Computed values

Formula & Symmetry & Functional & Result \\
\hline
La2HfCo9 & R-3m & DFT (r2SCAN) & magnitude of the spin contribution to the lanthanum magnetic moment in the presence of SOC 0.27 μB; magnitude of the spin contribution to the hafnium magnetic moment in the presence of SOC 0.40 μB; total ms (with SOC) 11.57 μB per formula unit \\
Hf2Co3Si5 & No. 36 & DFT (r2SCAN) & formation enthalpy -0.6 eV per atom \\
C14H15Cl2HgN3 & P-1 & r2SCAN+rVV10 & average QTAIM atomic volume of N 12.9 Å³; average QTAIM atomic volume of H 6.3 Å³; average QTAIM atomic volume of Hg 22.6 Å³; average QTAIM atomic volume of C 9.8 Å³; average QTAIM atomic volume of Cl 33.6 Å³ \\
BaNb(PO4)2 & No. 12 & r2SCAN and HSE06 & ε∞ 2.95; ionic permittivity 8.23; refractive index 1.72; linear birefringence 0.049; reflectance R (hν < Eg) 0.070; αe 16.5 Å³ per formula unit \\